DFT results

1. cubic Yb₃PbO (space group #221): DFT-r2SCAN states at the Fermi level 0.29 per eV per atom